briartite (Cu₂FeGeS₄)
functional: r2SCAN meta-GGA
mean spins with what they induce (Fe): 4 μB

C₁₂H₁₀CuN₂O₆ (Cc)
functional: r²SCAN+rVV10
mean spins with what they induce (Cu): 1 μB

Sr₃Mn₂RhO₉ (P3̄m1)
functional: r2SCAN meta-GGA
mean spins with what they induce (Mn): 3.9 μB

SrAgZn₂F₈ (I4̄)
functional: r2SCAN meta-GGA
mean spins with what they induce (Ag): 1 μB

magnesium cobalt pyrophosphate (MgCoP₂O₇) (C2)
functional: r²SCAN+U
mean spins with what they induce (Co): 3 μB

Sr₂AgFe₂N₃ (C2/c)
functional: r2SCAN meta-GGA
mean spins with what they induce (Fe): 2.96 μB

LaVF₅ (C2/c)
functional: r²SCAN+U
mean spins with what they induce (V): 3 μB

EuNb2V2O11 (R-3m)
functional: r²SCAN+U
mean spins with what they induce (Eu): 6.99 μB

Cs₃Na₂ZnF₉ (P3̄m1)
functional: r2SCAN meta-GGA
mean spins with what they induce (Zn): 1.27 μB

TbMnO3 (Pnma)
functional: r²SCAN+U
mean spins with what they induce (Mn): 4 μB

KEuP₃O₉ (P6̄c2)
functional: r²SCAN+U
mean spins with what they induce (Eu): 6.99 μB

GaCrVO6 (P42nm)
functional: r²SCAN+U
mean spins with what they induce (Cr): 2 μB

Na₂Co(CO₃)₂ (P1̄)
functional: r²SCAN+U
mean spins with what they induce (Co): 3 μB

EuAu₅ (P6/mmm)
functional: r²SCAN+U
mean spins with what they induce (Eu): 7.17 μB

beta-copper(II) pyrophosphate (C2/m)
functional: r²SCAN+U
mean spins with what they induce (Cu): 1 μB

K2CoF6 (Fm-3m)
functional: r²SCAN+U
mean spins with what they induce (Co): 1 μB